{"formula": "Cu", "xc": "SevenNet-0 (machine-learned potential)", "conventional cell volume (4 atoms) [Å³]": 47.14}